DFT results

| Compound | Space group | System | Functional | Remark | Result |
|---|---|---|---|---|---|
| Ga3Sc4Si | No. 25 | - | r²SCAN | - | mean Bader effective charge QB of Sc 1.50 e; mean Bader effective charge QB of Ga -1.44 e; mean Bader effective charge QB of Si -1.66 e |
| ordered Ca4As0.5P2.5 | No. 82 | - | r²SCAN | - | shear modulus 27.4 GPa; E-modulus 70.0 GPa; Poisson's ratio σ 0.28; crystal density 2.73 g cm⁻³; bulk modulus B 52.0 GPa; universal anisotropy index A^U 0.48 |
| AsGePt | No. 14 | - | r²SCAN | - | bulk modulus B0 138 GPa |
| molybdenum(110) bonded to magnesium titanate (10−14) | - | - | r²SCAN+rVV10 | this method failed a lab check: a work of adhesion's change between two substrates | interfacial cleavage energy 1.62 J m⁻²; effective work of adhesion min(W_sep, 2γ_metal) 1.62 J m⁻²; wetting angle 121 degrees |
| B2BaF8 | No. 12 | p-type transport | r²SCAN + SOC | The holes are so heavy that they may hop rather than move in bands, which the calculation assumes | Seebeck coefficient (1e+18 cm⁻³ doping, 300 K) 800 μV/K; Seebeck coefficient (1e+19 cm⁻³ doping, 300 K) 601 μV/K; Seebeck coefficient (1e+20 cm⁻³ doping, 300 K) 403 μV/K; Seebeck coefficient (1e+21 cm⁻³ doping, 300 K) 205 μV/K |
| Sr(N3)F | P21/m | - | r²SCAN | has imaginary modes | most negative phonon frequency -27 cm⁻¹; ω_max 2263 cm⁻¹; highest Γ-point LO phonon wavenumber 2261 cm⁻¹ |
| KO2Tl | No. 164 | - | SevenNet-0 (machine-learned potential) | - | G_VRH 17.59 GPa; polycrystalline Young's modulus (Hill) 48.56 GPa; elastic stiffness constant C11 117.9 GPa; elastic stiffness constant C12 60.84 GPa; elastic stiffness constant C13 25.52 GPa; elastic stiffness constant C33 149.7 GPa |
| fluorite-type CoSi2 | No. 225 | Co-vacancy-assisted migration of Co-site Al | r²SCAN | - | Em (3D) 3.02 eV; peak energy of the highest guest-atom jump 3.02 eV |
| O5Tl4W | No. 87 | - | r²SCAN | - | mean Bader effective charge QB of Tl 0.71 e; mean Bader effective charge QB of W 3.11 e; mean Bader effective charge QB of O -1.19 e |
| CuMn2GeS4 | I-42m | - | r²SCAN | - | average phonon frequency 186 cm⁻¹; Debye temperature θD from the average phonon frequency 356 K; maximum phonon gap 27 cm⁻¹; phonon zero-point energy EZP 34.5 meV per atom; mass-specific isochoric heat capacity at 298 K 0.492 J g⁻¹ K⁻¹ |
| AmLa5PuTh8 | No. 156 | - | r²SCAN+rVV10 | - | crystal density 10.37 g cm⁻³; ΔE vs. competing phases 28 meV per atom; cohesive energy Ec 5.20 eV/atom; electronic density of states at the Fermi level N(EF) 1.23 per eV per atom |
| O5Ta4 | No. 141 | plane: (0 0 1), along: 1 0 0 | r²SCAN | - | ideal shear strength on the (001) plane along the a axis 12.7 GPa; shear strain at peak stress 18 % |
| La3YFe4O12 | Pm | - | r²SCAN+U and HSE06 | - | band center of the strongest IR absorption 267 cm⁻¹; absolute infrared intensity of the most intense band 2474 km/mol; total infrared intensity 21730 km/mol; largest ωLO among the polar modes 663 cm⁻¹ |
| AsCaLaTe | No. 160 | - | TASK | - | average electron effective mass 0.39 m_0 |
| Dy3Rb3S8Te | No. 166 | - | r²SCAN+rVV10 | - | mh* (ab plane) 0.83 m_0; hole effective mass along the c axis 9.8 m_0 |
| double perovskite CaO6ReSr2 | - | - | r²SCAN | - | average volume per atom 14 Å3/atom |